Computed values

compound  space group  method  result
HfZrTi₂Pd₂  I4/mmm  r2SCAN  volume of the unit cell 427.5 Å³; number of formula units Z 4; volume per atom 17.81 Å³
RbKAgAs  P21/m  HSE06  volume of the unit cell 256.6 Å³; number of atoms in the cell 8; volume per atom 32.07 Å³
hexagonal diamond silicon  -  LDA  volume of the unit cell 78.94 Å³; number of atoms in the cell 4
sulphur trioxide  Cmcm  rev-vdW-DF2  volume of the unit cell 288.2 Å³; number of atoms in the cell 16
Bi₃SbW₂O₁₂  Cm  PBEsol  volume of the unit cell 488.1 Å³; number of formula units Z 2
ScPd2Pb  Fm-3m  MS1  volume of the unit cell 291.1 Å³; number of formula units Z 4; volume per atom 18.19 Å³
LaCuO₃  Pm-3m  WC  volume of the unit cell (5 atoms) 56.08 Å³; volume per atom 11.22 Å³
C₂H₆N₂O  P2₁2₁2₁  r²SCAN+rVV10  volume of the unit cell 368.7 Å³; number of atoms in the cell 44; volume per atom 8.380 Å³
Ag₂HgSnS₄  I-4  r²SCAN+rVV10  volume of the unit cell (Z = 2) 389.6 Å³
TeSe₂  C2/m  rVV10  volume of the unit cell 342.1 Å³; number of formula units Z 4
Ga5As2Sb3  I-4m2  LDA  volume of the unit cell 509.9 Å³; number of formula units Z 2
Na₂ZnCo₂O₅  C2/m  r2SCAN  volume of the unit cell (Z = 4) 375.2 Å³
NH₄CsF₂  Pnma  r2SCAN  volume of the unit cell 405.4 Å³; number of atoms in the cell 32
SnHf3Ge4  P3m1  PBE  volume of the unit cell 428.7 Å³; number of atoms in the cell 16
Li8WO6  R-3  MACE-MPA-0 (machine-learned potential)  volume of the unit cell (hexagonal axes) 410.0 Å³; number of atoms in the cell 45
mercuric telluride  C222  PET-OMat-S (machine-learned potential)  volume of the unit cell (Z = 6) 394.0 Å³
Na2Li2V4Se5S3  Cm  PBEsol  volume of the unit cell (32 atoms) 527.2 Å³; volume per atom 16.48 Å³
t-hafnia  -  PBEsol  volume of the unit cell (Z = 2) 64.74 Å³
HfZr₃C₄  P-6m2  r2SCAN  volume of the unit cell 210.2 Å³; number of formula units Z 2
CrOF  P2₁/m  r²SCAN+U  volume of the unit cell (Z = 8) 289.0 Å³
antimony(III) chloride  P-31m  LDA  volume of the unit cell (8 atoms) 218.0 Å³
Ir₅Pt  Cmmm  MACE-MPA-0 (machine-learned potential)  volume of the unit cell (12 atoms) 174.0 Å³; volume per atom 14.50 Å³
CuPN2  I-42d  r2SCAN  volume of the unit cell 152.6 Å³; number of atoms in the cell 16
UO2Br  Cmcm  rVV10  volume of the unit cell (Z = 4) 338.4 Å³
Ba₂SrCaP₂O  Immm  PBEsol  volume of the unit cell 368.1 Å³; number of atoms in the cell 14
Ca₂MgRu₂  Immm  r2SCAN  volume of the unit cell (Z = 2) 218.7 Å³
Rh₃Al  P4/mbm  r2SCAN  volume of the unit cell (8 atoms) 109.4 Å³
Lu₂GdNi₆Al₉  P6/mmm  PBE+U  volume of the unit cell 282.6 Å³; number of atoms in the cell 18
GaTeSe₂  P1  r²SCAN+rVV10  volume of the unit cell 239.1 Å³; number of formula units Z 2
Pt2Cl5F3  Cm  MACE-MPA-0 (machine-learned potential)  volume of the unit cell 393.6 Å³; number of formula units Z 2
LuGeNO₂  Imma  r²SCAN+rVV10  volume of the unit cell 210.9 Å³; number of formula units Z 4; volume per atom 10.55 Å³
Mo₄C₃  R-3m  r2SCAN  volume of the unit cell (hexagonal axes) 240.0 Å³; number of atoms in the cell 21; volume per atom 11.43 Å³